orthorhombic lanthanum gallium oxide
functional: r²SCAN+D4
volume of the conventional unit cell (20 atoms): 234.6 Å³
volume per atom: 11.73 Å³

Ca₄NdO₅ [C2/m, no. 12]
functional: DFT-r2SCAN
unit cell volume: 285.0 Å³
number of formula units Z: 2

Pt₃TeSe₅ [P3m1, no. 156]
functional: PBE+D3(BJ)
unit-cell volume (9 atoms): 184.1 Å³
volume per atom: 20.45 Å³

Ni₃CuIn₂ [P6̄m2, no. 187]
functional: MACE-MPA-0 (machine-learned potential)
cell volume V: 86.51 Å³
number of atoms in the cell: 6

Ta₂MoPd₉ [P4/mmm, no. 123]
functional: MACE-MPA-0 (machine-learned potential)
unit cell volume (Z = 1): 187.0 Å³

Sn₅Ge₇Si₄ [P3m1, no. 156]
functional: DFT (LDA)
unit cell volume: 390.7 Å³
number of formula units Z: 1

A15 V₃Sb [Pm3̄n, no. 223]
functional: PW91
conventional cell volume: 120.3 Å³
number of atoms in the cell: 8

half-Heusler titanium nickel stannide
functional: HSE06+D3
cell volume V (12 atoms): 194.8 Å³
volume per atom: 16.23 Å³

YScAuGa [F-43m]
functional: PET-OMat-S (machine-learned potential)
conventional cell volume: 346.3 Å³
number of formula units Z: 4
volume per atom: 21.65 Å³

LuInGa₂O₆ [R3, no. 146]
functional: MACE-MPA-0 (machine-learned potential)
unit cell volume (hexagonal axes, Z = 3): 345.4 Å³

Zr₂Fe₂Ge₂C [C2/m, no. 12]
functional: DFT-r2SCAN
cell volume: 206.2 Å³
number of formula units Z: 2
volume per atom: 14.73 Å³

potassium tetrafluoroaurate(III) [I4/mcm, no. 140]
functional: DFT (LDA)
conventional cell volume (Z = 4): 365.9 Å³
volume per atom: 15.25 Å³

CrAu₄ [I4/m, no. 87]
functional: DFT-r2SCAN
conventional cell volume (10 atoms): 171.0 Å³
volume per atom: 17.10 Å³

LiCd₂GaTe₄ [I4̄2m, no. 121]
functional: DFT-PBEsol
unit cell volume: 509.1 Å³
number of atoms in the cell: 16
volume per atom: 31.82 Å³

body-centered cubic vanadium metal
functional: vdW-DF-C09
volume of the unit cell: 26.17 Å³
number of atoms in the cell: 2

AgHg₂GaS₄ [I4̄2m, no. 121]
functional: DFT-r2SCAN
volume of the conventional unit cell: 379.5 Å³
number of formula units Z: 2
volume per atom: 23.72 Å³

GdSI [Pmmn, no. 59]
functional: r²SCAN+D3
unit cell volume: 210.4 Å³
number of atoms in the cell: 6

CsZnAs₃O₆ [R3, no. 146]
functional: MACE-MPA-0 (machine-learned potential)
volume of the conventional unit cell (hexagonal axes, Z = 3): 693.7 Å³

AuCu3-type YIn₃
functional: DFT-PBE
volume of the conventional unit cell (4 atoms): 100.8 Å³

beta-bismuth orthoarsenate
functional: r²SCAN+rVV10
cell volume (24 atoms): 300.7 Å³
volume per atom: 12.53 Å³

KSbS2 [C2/c]
functional: DFT-PBE
unit cell volume: 498.9 Å³
number of atoms in the cell: 16

WPt3In2 [P4/mmm]
functional: PET-OMat-S (machine-learned potential)
volume of the conventional unit cell (6 atoms): 103.5 Å³

MgCdZnO₃ [Cm, no. 8]
functional: MACE-MPA-0 (machine-learned potential)
unit-cell volume: 164.3 Å³
number of formula units Z: 2
volume per atom: 13.69 Å³

TiAs2O6ClF [P3]
functional: HSE06+D3
volume of the unit cell: 187.6 Å³
number of formula units Z: 1